DFT results

1. F4O5Sr3Ti2 [I4/mmm, no. 139], conduction electrons: HSE06 with spin–orbit coupling (S²σ/τ)_max at room temperature 13 ×10¹⁰ W/(m K² s), (S²σ/τ)_max at T = 600 K 37 ×10¹⁰ W/(m K² s), (S²σ/τ)_max at T = 900 K 63 ×10¹⁰ W/(m K² s)